MgZrIrGa (F-43m)
functional: GW (G0W0@PBE)
computed band gap: 1.32 eV

Mg4HfIn5 (P4/mmm, #123)
functional: r2SCAN
mean Bader basin volume (Mg): 8.1 Å³
mean Bader basin volume (Hf): 19.3 Å³
mean Bader basin volume (In): 34.2 Å³

La2AuTe4 (P2_1/m, #11)
functional: r2SCAN+rVV10
mean Bader basin volume (La): 23.4 Å³
mean Bader basin volume (Au): 24.3 Å³
mean Bader basin volume (Te): 36.5 Å³

Zr4RuRh (P4/mmm, #123)
functional: SevenNet-0 (machine-learned potential)
elastic constant C44: 6.73 GPa
Poisson's ratio (Hill average): 0.450
longitudinal speed of sound in a polycrystal: 4.087 km/s
transverse speed of sound in a polycrystal: 1.236 km/s
elastic Debye temperature: 155.4 K

SrGeWO6 (P312), holes
functional: r2SCAN with spin–orbit coupling
remark: The holes are so heavy that they may hop rather than move in bands, which the calculation assumes
highest power factor over relaxation time (300 K): 20 ×10¹⁰ W/(m K² s)
highest power factor over relaxation time (600 K): 25 ×10¹⁰ W/(m K² s)
highest power factor over relaxation time (900 K): 26 ×10¹⁰ W/(m K² s)

CaLaIrCu (Amm2, #38)
functional: r2SCAN
shear modulus: 28.4 GPa
Young's modulus: 74.3 GPa
Poisson ratio: 0.31
density: 7.67 g/cm³
hydrostatic bulk modulus: 63.4 GPa
universal anisotropy index: 0.08

α-Al2O3 (R-3c), C on Al's site next to Y on Al's site
functional: HSE06
remark: C_Al–Y_Al(-5) can rearrange into a lower defect; C_Al–Y_Al(-5) has rearranged away from the named sites; the host may rearrange around C_Al–Y_Al(-5); C_Al–Y_Al(-5) may not be converged; the host may rearrange around C_Al(-3)
binding energy (positive if they attract) (Fermi level at the conduction band's bottom): 3.92 eV

CaMgSbCl (R-3m, #166), with the lattice vectors of CaMgAsCl
functional: r2SCAN+D3(BJ)
computed smallest direct gap: 2.356 eV

Sr3ZnPdO6 (R-3c, #167), H interstitial defect (H_{i})
functional: r2SCAN with HSE06 band edges
emission width at 300 K (hole capture at charge 0): 0.65 eV

GaAsHI (Pmn2_1, #31)
functional: HSE06+D3
formation energy: -0.29 eV/atom

Pt2ZnAl (P4/mmm, #123)
functional: r2SCAN
width of hyperbolic range: 0.00 eV
mean interband ε2 from 800 to 2500 nm: 11

(101) PbLa3Sb4Se4S8 surface (P1, #1)
functional: r2SCAN+rVV10
surface energy: 0.38 J/m2

K3B6O10Br (R3m, #160)
functional: PBE0
computed band gap: 7.39 eV

Mg4CuIn (C2/c, #15), Mg-site Zn (Zn_{Mg}) (13-fold site), on 1 of 16 sublattice sites
functional: PET-MAD-S 1.6 (machine-learned potential)
substitution energy: 0.35 eV

Ca3Au2In3 (P-62m)
functional: r2SCAN
remark: metallic, and in good metals electrons carry most of the heat
bulk over shear modulus: 2.22
longitudinal sound speed: 3.37 km/s
transverse sound speed: 1.79 km/s
mean sound speed: 2.00 km/s
Debye temperature: 203 K
minimum lattice thermal conductivity: 0.45 W/(m K)

Na4Ni5O10 (P-1, #2)
functional: r2SCAN+U
Neel temperature: 9.2 K
mean field temperature: 22 K
Curie Weiss temperature: -3.9 K
magnon bandwidth: 12 meV
fastest magnon speed: 1.7 km/s
slowest magnon speed: 0.51 km/s

LiEuP4O12 (C2/c, #15), at T = 600 K
functional: r2SCAN
lattice thermal conductivity within one 100 nm grain (a): 1.5 W/(m K)
lattice thermal conductivity within one 100 nm grain (b): 1.5 W/(m K)
lattice thermal conductivity within one 100 nm grain (c): 1.2 W/(m K)

CsCdTlCl6 (P312), (11-20) surface, 10.2 Å film
functional: MACE-MPA-0 (machine-learned potential)
surface energy: 0.09 J/m2

Ge11C (C2, #5)
functional: MS0
remark: doubtful: it includes the strain energy of another functional's geometry
formation energy: 0.37 eV/atom

Ti6Co5Cu (Immm)
functional: r2SCAN with spin–orbit coupling
magnetic anisotropy energy: 0.0011 meV per magnetic atom
magnetic hardness parameter: 0.31
spin magnetisation: 0.26 T

Sc6Pt5Zn (Immm, #71)
functional: r2SCAN
interband ε2 (0.5 eV): 121
interband ε2 (0.75 eV): 47
interband ε2 (1 eV): 22
interband ε2 (1.25 eV): 14
interband ε2 (1.5 eV): 9.2
interband ε2 (2 eV): 6.6

NaCaP (F-43m, #216)
functional: r2SCAN
formation energy: -1.00 eV/atom

La5O4(TeO3)2I3 (C2/m, #12)
functional: r2SCAN
mean Bader charge (La): 2.15 e
mean Bader charge (Te): 2.28 e
mean Bader charge (I): -0.68 e
mean Bader charge (O): -1.33 e

Ca2Pt4Ga3Sb (P-4m2)
functional: r2SCAN
states at Fermi level with spin-orbit coupling: 0.48 per eV per atom